monoclinic Sr3LaAlNb4SiO14 (P21) by r²SCAN, harmonic → ratio of the lowest phonon gap's upper edge to its lower (1 if there is no gap) by r2SCAN 1.02, zero-point energy by r2SCAN 70.7 meV per atom, vibrational entropy at 298 K by r2SCAN 444 J/(mol K)
alpha-zinc metaphosphate (ZnP2O6) by r²SCAN, harmonic → ratio of the lowest phonon gap's upper edge to its lower (1 if there is no gap) by r2SCAN 1.12, zero-point energy by r2SCAN 96.7 meV per atom, vibrational entropy at 298 K by r2SCAN 140.4 J/(mol K)
orthorhombic Sr2Pd2Cd (Immm) by r²SCAN, harmonic → ratio of the lowest phonon gap's upper edge to its lower (1 if there is no gap) by r2SCAN 1, zero-point energy by r2SCAN 17.9 meV per atom, vibrational entropy at 298 K by r2SCAN 229.0 J/(mol K)
tetragonal zircon BiVO4 (I41/amd), element: Bi by r²SCAN, harmonic → ratio of the lowest phonon gap's upper edge to its lower (1 if there is no gap) by r2SCAN 1.61, zero-point energy by r2SCAN 63.5 meV per atom, vibrational entropy at 298 K by r2SCAN 147.6 J/(mol K), mean frequency of Bi's vibrations by r2SCAN 83 cm⁻¹, mean force constant of Bi by r2SCAN 132 N/m, root-mean-square displacement of Bi along one axis at 0 K by r2SCAN 0.0352 Å
hexagonal ordered W0.25Mo0.75N2 (P-6m2) by r²SCAN, harmonic → ratio of the lowest phonon gap's upper edge to its lower (1 if there is no gap) by r2SCAN 1.31, zero-point energy by r2SCAN 101.3 meV per atom, vibrational entropy at 298 K by r2SCAN 32.1 J/(mol K)
tetragonal Ba2NbO4 (P4/mmm) by r²SCAN, harmonic → ratio of the lowest phonon gap's upper edge to its lower (1 if there is no gap) by r2SCAN 1.02, zero-point energy by r2SCAN 49.7 meV per atom, vibrational entropy at 298 K by r2SCAN 182.0 J/(mol K)
tetragonal YTaGe (P4/nmm) by r²SCAN+rVV10, harmonic → ratio of the lowest phonon gap's upper edge to its lower (1 if there is no gap) by r2SCAN 1, zero-point energy by r2SCAN 29.3 meV per atom, vibrational entropy at 298 K by r2SCAN 101.1 J/(mol K)
LuB2C2 (Pbam) by r²SCAN, harmonic → ratio of the lowest phonon gap's upper edge to its lower (1 if there is no gap) by r2SCAN 1.53, zero-point energy by r2SCAN 111.6 meV per atom, vibrational entropy at 298 K by r2SCAN 62.5 J/(mol K)
triclinic Ag2F5 (P-1) by harmonic phonons (r²SCAN, with PBEsol+U's Born charges) → ratio of the lowest phonon gap's upper edge to its lower (1 if there is no gap) by r2SCAN 1.1, zero-point energy by r2SCAN 45.3 meV per atom, vibrational entropy at 298 K by r2SCAN 203.7 J/(mol K), harmonic heat capacity at 298 K by r2SCAN 151.2 J/(mol K)
orthorhombic PdGe2 (Pnnm) by r²SCAN, harmonic → ratio of the lowest phonon gap's upper edge to its lower (1 if there is no gap) by r2SCAN 1, zero-point energy by r2SCAN 27.5 meV per atom, vibrational entropy at 298 K by r2SCAN 108.0 J/(mol K)
Zr3NbC4 (R-3m) by r²SCAN, harmonic → ratio of the lowest phonon gap's upper edge to its lower (1 if there is no gap) by r2SCAN 1.36, zero-point energy by r2SCAN 69.7 meV per atom, vibrational entropy at 298 K by r2SCAN 136.0 J/(mol K)
orthorhombic BiSc6S4 (Cmcm) by r²SCAN, harmonic → ratio of the lowest phonon gap's upper edge to its lower (1 if there is no gap) by r2SCAN 1.17, zero-point energy by r2SCAN 39.4 meV per atom, vibrational entropy at 298 K by r2SCAN 316 J/(mol K)
orthorhombic CdAlSbTe (Pmn21) by r²SCAN+rVV10, harmonic → ratio of the lowest phonon gap's upper edge to its lower (1 if there is no gap) by r2SCAN 1.12, zero-point energy by r2SCAN 27.9 meV per atom, vibrational entropy at 298 K by r2SCAN 160.4 J/(mol K)
orthorhombic KHf2Se4 (Cmcm) by r²SCAN+rVV10, harmonic → ratio of the lowest phonon gap's upper edge to its lower (1 if there is no gap) by r2SCAN 1.06, zero-point energy by r2SCAN 24.2 meV per atom, vibrational entropy at 298 K by r2SCAN 281.4 J/(mol K)
orthorhombic BeGeN2 (Pna21) by r²SCAN, harmonic → ratio of the lowest phonon gap's upper edge to its lower (1 if there is no gap) by r2SCAN 1.24, zero-point energy by r2SCAN 101.4 meV per atom, vibrational entropy at 298 K by r2SCAN 40.8 J/(mol K)
tetragonal KNa8In4 (I4/mmm) by r²SCAN, harmonic → ratio of the lowest phonon gap's upper edge to its lower (1 if there is no gap) by r2SCAN 1, zero-point energy by r2SCAN 18.2 meV per atom, vibrational entropy at 298 K by r2SCAN 607 J/(mol K)
cubic Lu3Os4Si13 (Pm-3n) by r²SCAN, harmonic → ratio of the lowest phonon gap's upper edge to its lower (1 if there is no gap) by r2SCAN 1.12, zero-point energy by r2SCAN 41.9 meV per atom, vibrational entropy at 298 K by r2SCAN 574 J/(mol K)
hexagonal TiBeSi (P63/mmc) by r²SCAN, harmonic → ratio of the lowest phonon gap's upper edge to its lower (1 if there is no gap) by r2SCAN 1.58, zero-point energy by r2SCAN 69.5 meV per atom, vibrational entropy at 298 K by r2SCAN 50.7 J/(mol K)
tetragonal Mo2Si (I4/mcm) by r²SCAN, harmonic → ratio of the lowest phonon gap's upper edge to its lower (1 if there is no gap) by r2SCAN 1.22, zero-point energy by r2SCAN 46.0 meV per atom, vibrational entropy at 298 K by r2SCAN 75.3 J/(mol K)
Rb2PtTe2 (Immm) by r²SCAN+rVV10, harmonic → ratio of the lowest phonon gap's upper edge to its lower (1 if there is no gap) by r2SCAN 1, zero-point energy by r2SCAN 17.4 meV per atom, vibrational entropy at 298 K by r2SCAN 241.0 J/(mol K)
tetragonal Nb4N5 (I4/m) by r²SCAN, harmonic → ratio of the lowest phonon gap's upper edge to its lower (1 if there is no gap) by r2SCAN 1.19, zero-point energy by r2SCAN 69.9 meV per atom, vibrational entropy at 298 K by r2SCAN 160.2 J/(mol K)
orthorhombic La2WN3 (Immm) by r²SCAN, harmonic → ratio of the lowest phonon gap's upper edge to its lower (1 if there is no gap) by r2SCAN 1, zero-point energy by r2SCAN 51.1 meV per atom, vibrational entropy at 298 K by r2SCAN 157.8 J/(mol K)
hexagonal magnesium telluride (MgTe) (P63/mmc), element: Te by r²SCAN+rVV10, harmonic → ratio of the lowest phonon gap's upper edge to its lower (1 if there is no gap) by r2SCAN 1.2, zero-point energy by r2SCAN 25.5 meV per atom, vibrational entropy at 298 K by r2SCAN 77.0 J/(mol K), mean frequency of Te's vibrations by r2SCAN 94 cm⁻¹, mean force constant of Te by r2SCAN 77 N/m, root-mean-square displacement of Te along one axis at 0 K by r2SCAN 0.04 Å [measured: MgTe (phase not stated): standard entropy 74.48 J/(mol K) (298.15 K)]
HfSiOTe3 (Cmmm) by r²SCAN, harmonic → ratio of the lowest phonon gap's upper edge to its lower (1 if there is no gap) by r2SCAN 1.36, zero-point energy by r2SCAN 34.1 meV per atom, vibrational entropy at 298 K by r2SCAN 220.2 J/(mol K)
C40 tantalum disilicide (TaSi2) (P6222) by r²SCAN, harmonic → ratio of the lowest phonon gap's upper edge to its lower (1 if there is no gap) by r2SCAN 1.08, zero-point energy by r2SCAN 48.5 meV per atom, vibrational entropy at 298 K by r2SCAN 69.3 J/(mol K) [measured: standard entropy 75.3 J/(mol K) (hexagonal, 298 K)]
monoclinic titanium(IV) carbonate (Ti(CO3)2) (P21/c) by r²SCAN, harmonic → ratio of the lowest phonon gap's upper edge to its lower (1 if there is no gap) by r2SCAN 1.25, zero-point energy by r2SCAN 111.6 meV per atom, vibrational entropy at 298 K by r2SCAN 141.3 J/(mol K)
cubic RuTeSe (P213), element: Te by r²SCAN+rVV10, harmonic → ratio of the lowest phonon gap's upper edge to its lower (1 if there is no gap) by r2SCAN 1, zero-point energy by r2SCAN 34.7 meV per atom, vibrational entropy at 298 K by r2SCAN 89.1 J/(mol K), mean frequency of Te's vibrations by r2SCAN 165 cm⁻¹, mean force constant of Te by r2SCAN 224 N/m, root-mean-square displacement of Te along one axis at 0 K by r2SCAN 0.0302 Å
monoclinic Zn2Si2AsP3 (C2) by r²SCAN, harmonic → ratio of the lowest phonon gap's upper edge to its lower (1 if there is no gap) by r2SCAN 1.16, zero-point energy by r2SCAN 50.1 meV per atom, vibrational entropy at 298 K by r2SCAN 196.0 J/(mol K)
RaCa2O3 (P-3m1) by r²SCAN, harmonic → ratio of the lowest phonon gap's upper edge to its lower (1 if there is no gap) by r2SCAN 1, zero-point energy by r2SCAN 42.4 meV per atom, vibrational entropy at 298 K by r2SCAN 165.6 J/(mol K)
orthorhombic RhPtBe4 (F222) by r²SCAN, harmonic → ratio of the lowest phonon gap's upper edge to its lower (1 if there is no gap) by r2SCAN 1, zero-point energy by r2SCAN 62.8 meV per atom, vibrational entropy at 298 K by r2SCAN 117.0 J/(mol K)
hexagonal TiVB4 (P6/mmm) by r²SCAN, harmonic → ratio of the lowest phonon gap's upper edge to its lower (1 if there is no gap) by r2SCAN 1.22, zero-point energy by r2SCAN 102.0 meV per atom, vibrational entropy at 298 K by r2SCAN 58.2 J/(mol K)
tetragonal ScAg2In4 (P4/mmm), element: Ag, at: R by r²SCAN, harmonic → ratio of the lowest phonon gap's upper edge to its lower (1 if there is no gap) by r2SCAN 1.11, zero-point energy by r2SCAN 20.3 meV per atom, vibrational entropy at 298 K by r2SCAN 309.4 J/(mol K), lowest phonon at R (negative if imaginary) by r2SCAN 46 cm⁻¹, mean frequency of Ag's vibrations by r2SCAN 91 cm⁻¹, mean force constant of Ag by r2SCAN 62 N/m